DFT results

P-4m2 InGaP2(001) [zincblende (100)] deposited on I4mm Pb2ZrTiO6(110) [perovskite (100)] | r2SCAN+rVV10 | separation work 1.28 J/m2 | minimum atom–atom distance between film and substrate 1.88 Å | dipole-induced potential shift at the interface 0.96 eV
orthorhombic Na2AgPO4 (space group #31) | r2SCAN, without spin-orbit coupling, over all directions | me* 0.49 mₑ
Tl2BaSnTe4 (space group I-42m) | r2SCAN+rVV10 | calculated VBM–CBM gap 0.62 eV
orthorhombic Ba4MnRuO8 (space group #65) | r2SCAN+U and HSE06 | wavenumber of the highest-lying longitudinal polar phonon 641 cm⁻¹
RhPdPt6 (space group P4/mmm) | r2SCAN + SOC | magnetic anisotropy constant K -2.08 MJ/m³ | E_MCA -1.6 meV per magnetic atom | magnetization due to electron spin 0.39 T
amorphous Si82Al18 oxynitride with 73% N | r2SCAN+rVV10 (remark: a learned potential made the glass) | Cahill-Pohl minimum thermal conductivity at 300 K 1.5 W/m·K | high-temperature limit of the Cahill-Pohl minimum thermal conductivity 2.1 W/m·K | longitudinal acoustic velocity 9.08 km/s | transverse sound velocity vt 5.21 km/s
hexagonal CoRu3 (space group #187) | r2SCAN | ∂Pa/∂T at constant strain at 300 K 7.0 MPa/K | thermal pressure coefficient along the b axis at 300 K 7.0 MPa/K | ∂Pc/∂T at constant strain at 300 K 7.8 MPa/K
orthorhombic Zr2Ni (space group #62) | r2SCAN | avg. Im ε_inter for λ from 800 to 2500 nm 38
rhombohedral In4AlAs4Sb (space group #160), +0.75% shear strain between [1-100] and [11-20] | GW (G₀W₀@r2SCAN) (remark: doubtful: the result may have an error that comes from the set-up or the analysis) | calculated VBM–CBM gap 0.52 eV
monoclinic C8H20N2NiO6 (space group #14) | r2SCAN+rVV10 | ⟨q_Bader⟩(N) -1.15 e | ⟨q_Bader⟩(H) 0.18 e | ⟨q_Bader⟩(Ni) 1.28 e | ⟨q_Bader⟩(C) 0.62 e | ⟨q_Bader⟩(O) -1.24 e
Cd2(SO4)(OH)2 (space group C2/c), C on O's site, site 8f at 0.11 0.42 0.41, in the growth that favours it most | r2SCAN with HSE06 band edges | E_f(q = +2, EF = E_VBM) 0.04 eV | E_f(q = +1, EF = E_VBM) 2.28 eV | E_f(q = -1, EF = E_VBM) 9.08 eV | E_f(q = -2, EF = E_VBM) 13.13 eV
(201)-oriented tetragonal FePd6AlB surface (space group #75) | r2SCAN | surface energy σ 1.68 J/m2
hexagonal Tb2Ni12P7 (space group #174) | r2SCAN | ⟨q_Bader⟩(Tb) 1.60 e | ⟨q_Bader⟩(Ni) 0.11 e | ⟨q_Bader⟩(P) -0.64 e
monoclinic Pd3Cu2Au4 (space group #12) | r2SCAN | bulk resistivity times mean free path along the axis where the product is largest 16.3 ×10⁻¹⁶ Ω m²
LaAgGeTe3 (space group P21/m) | r2SCAN+rVV10 | Ge–Te nearest-neighbor distance 2.80 Å | minimum Ag–Ag interatomic distance 2.83 Å | Ag–Te nearest-neighbor distance 2.83 Å | La–Te nearest-neighbor distance 3.28 Å
monoclinic TbHP4O12 (space group #14) | r2SCAN (remark: 4f levels left out) | hull distance 0.0 meV atom⁻¹ | density 3.41 g/cc